## CuZnSe2 in P-4m2
r²SCAN results
total spin moment: 0.00 μB/formula unit

## UO in Fm-3m
revTPSS results
net magnetic moment per formula unit: 1.9 μB

## Cs8CaMg3(SeO4)8·24H2O in P-1
r²SCAN results
total spin moment: 0.00 μB/formula unit

## Ca2CdO3 in Immm
r2SCAN+rVV10 results
total spin moment: 0.00 μB per formula unit

## Er2SiBr2 in P-3m1
HSE06+D3 results
remark: 4f moments left out
net moment per formula unit: 0.00 μB

## K3U4O12 in P4/nmm
r2SCAN+U results
remark: the magnetic order is undecided
total spin moment: 1.00 μB/formula unit

## CaCu4P2 in P4_2/mnm
r²SCAN results
magnetic moment: 0.00 μB per formula unit

## EuAg4Au in Cmmm
PBE results
remark: another spin order may be lower
magnetic moment: 7.12 μB per formula unit

## VCr3C4 in Pmmm
PBEsol results
remark: another spin order may be lower
total spin moment: 2.63 μB per formula unit

## KP3I4 in P-1
r²SCAN results
total magnetic moment per formula unit: 0.00 μB

## CaAuIn in F-43m
PBE results
net moment: 0.00 μB/formula unit

## VCr2Rh5 in I4/mmm
SOGGA11 results
net moment: 1.48 μB/formula unit

## Ba2VGe2O8 in P4bm
PBE+U results
remark: another spin order may be lower
magnetic moment per formula unit: 1.00 μB

## WCoCu4 in F-43m
PBEsol+SOC results
remark: another spin order may be lower
net magnetic moment: 0.67 μB per formula unit

## IrNi2Cu2 in I4/mmm
vdW-DF-C09 results
remark: another spin order may be lower
total spin moment: 1.12 μB/formula unit

## YPt2Al in Fm-3m
r²SCAN results
total spin moment per formula unit: 0.00 μB

## Te2S3 in C2
r2SCAN+rVV10 results
magnetic moment per formula unit: 0.00 μB

## YI3 (yttrium iodide) in R-3
r2SCAN+rVV10 results
net moment: 0.00 μB/formula unit

## Fe2VSe4 in Cm
r2SCAN+rVV10 results
total spin moment: 0.00 μB per formula unit

## Mg2ScO2(BO3) in P2/m
r²SCAN results
net moment: 0.00 μB per formula unit

## CsRaF3 in R3c
r²SCAN results
magnetic moment: 0.00 μB/formula unit

## Sc4Cr2MnReC2Si4 in P1
r²SCAN results
remark: doubtful
net magnetic moment: 0.23 μB/formula unit

## Cs2LaGaBr6 in R-3
r²SCAN results
net magnetic moment per formula unit: 0.00 μB

## Ca3IrO6 in P21/c
r²SCAN results
net magnetic moment: 0.00 μB/formula unit

## BaPdAl in P4/nmm
r2SCAN+rVV10 results
magnetic moment: 0.00 μB per formula unit

## UMo6S8 in R-3
r²SCAN results
magnetic moment: 2.18 μB per formula unit

## Ac2FeAlO6 in P4/mbm
r2SCAN+U results
total magnetic moment per formula unit: 0.00 μB

## Nd2MgSnO6 in P2_1/c
r²SCAN results
remark: 4f moments left out
magnetic moment: 0.00 μB/formula unit

## Rb2CeCu3F12 in R-3m
r2SCAN+U results
net magnetic moment: 1.00 μB/formula unit

## LaPd2Ge in R-3m
r²SCAN results
magnetic moment per formula unit: 0.00 μB

## MnCoZn4 in C2/m
r²SCAN results
total magnetic moment per formula unit: 0.00 μB

## K3Tl3As2 in P-62m
r2SCAN+rVV10 results
total magnetic moment: 0.00 μB/formula unit